[Boltzmann equation in PET-OMat, on a structure that the potential relaxed and DFT didn't] MgNiO2 (space group P4/nmm), temperature: 300: 4ph share of the total scattering rate of heat-carrying phonons at room temperature (phonon BTE with an ML potential) = 5.6 %, MFP below which phonons contribute 50% of κ_lat at room temperature (ML potential, BTE) = 102.7 nm, 300 K lattice thermal conductivity (LTC) along a from the Peierls–Boltzmann equation using a machine-learned potential = 19.58 W/(m·K), lattice contribution to the thermal conductivity along b at room temperature (Boltzmann transport, ML interatomic potential) = 19.58 W/(m·K), c-axis phonon thermal conductivity κph at room temperature (Boltzmann transport equation, MLFF) = 21.64 W/(m·K)